With r2SCANh, we obtain for BaHgO2 [P6_322, no. 182] a computed band-gap energy of 3.64 eV.
With r²SCAN, we obtain for Ta3Ru4Ga [Im-3m] a computed band-gap energy of 0.00 eV.